Simulation summary

Li2CrO4 (space group R-3, #148)
functional: HSE06
calculated band gap: 4.40 eV

Mg2Zn15Al2 (space group R-3m, #166)
functional: r2SCAN
R at λ = 450 nm: 81 %
R at λ = 550 nm: 80 %
R at λ = 633 nm: 78 %
R at λ = 650 nm: 78 %

1L-MoTeS/1L-W0.5Mo0.5S2
functional: HSE06 with r2SCAN's spin-orbit shift
calculated band gap Eg of W0.5Mo0.5S2: 2.05 eV
calculated band gap Eg of MoTeS: 1.49 eV

RhSe2 (space group Pnnm, #58)
functional: r2SCAN
bare conduction-electron plasma energy Ep: 4.17 eV
lowest principal unscreened plasma frequency: 3.85 eV
lowest plasmon energy: 20.83 eV
solar absorptance αs (opaque): 52 %
daylight transmittance of a 10 nm film: 28 %
spectral width of the hyperbolic regime: 0.00 eV

ordered Sn0.5Ge0.5Se (space group Pm, #6)
functional: vdW-DF3-opt2
interlayer sliding barrier: 3.56 meV/Å^2

La3Cu2Zn4 (space group C2/m, #12)
functional: AM05
calculated band gap: 0.00 eV

Nb3Cr2In (space group P-1)
functional: r2SCAN
formation energy from the elements: 0.02 eV atom⁻¹

IrGe (space group Pnma, #62)
functional: r2SCAN
avg. Im ε_inter for λ from 800 to 2500 nm: 12

Sr4Bi2S (space group Cmce, #64)
functional: r2SCAN+rVV10
hole mass along the b-axis: 0.40 m0
hole effective mass along the a axis: 1.3 m0
c-axis hole mass mh,c: 1.8 m0

AgIn2PSe2 (space group I-4m2, #119), biaxial ε∥ = +1%, (001) plane
functional: HSE06
lowest zone-center optical phonon frequency (negative if imaginary): 36.44 cm-1

Ti4V3C2N5 (space group P-1, #2), Vac_{V}⁰ defect (next to 2 C and 4 N), 28-atom simulation cell
functional: r2SCAN+D3(BJ)
electronic density of states near the Fermi level (within about 0.4 eV): 0.362 states/eV per atom

PaAsSe (space group P4/nmm, #129)
functional: PBEsol
mass per unit volume: 9.941 g/cm^3
mean nearest-neighbour (NN) spacing: 2.865 Å
a-axis lattice constant: 3.963 Å
unit-cell edge length c: 8.186 Å
average nearest-neighbor distance at the 9-coordinate Pa site: 2.946 Å